Computed values

ZrSrGe₂O₇ (C2)
functional: r²SCAN
heat of formation: -2.66 eV atom⁻¹

MgHg2ZnTe4 (P-4m2)
functional: PET-OMat-S (machine-learned potential)
heat of formation: -0.41 eV atom⁻¹

Pt₂FeV (Pmmn)
functional: r²SCAN
remark: doubtful: it includes the strain energy of another functional's geometry
heat of formation: -0.50 eV atom⁻¹

TaRbTe₃ (P6₃/mmc)
functional: r2SCAN+rVV10
heat of formation: -0.68 eV atom⁻¹

Ba₄Fe₄PO₃₂S₇ (P1)
functional: r2SCAN+U
heat of formation: -2.14 eV atom⁻¹

Ru₂Ni₂BiLaBa₂O₁₂ (R-3)
functional: r²SCAN
heat of formation: -1.97 eV atom⁻¹

AuCoGe₂ (R-3m)
functional: r²SCAN
heat of formation: 0.09 eV atom⁻¹

Bi₂ZnS₄ (P-3m1)
functional: PET-OMat-S+D3(BJ) (machine-learned potential)
heat of formation: -0.38 eV atom⁻¹

Ni₁₂NbTi₃ (P4/mmm)
functional: r²SCAN
heat of formation: -0.36 eV atom⁻¹

C₈H₇NS (P2₁)
functional: r2SCAN+rVV10
heat of formation: 0.05 eV atom⁻¹

MnNi2ZnN (P4/mmm)
functional: r²SCAN
heat of formation: -0.26 eV atom⁻¹

Tl₂GeO₃ (Cmc2₁)
functional: r²SCAN
heat of formation: -1.32 eV atom⁻¹